r2SCAN run on CaGaIr2P [P4/nmm, No. 129] finished: N(EF) with SOC = 0.38 per eV per atom
r2SCAN run on CdCoDy4 [F-43m, No. 216] finished: electron count per formula unit in the interstitial region = 0.06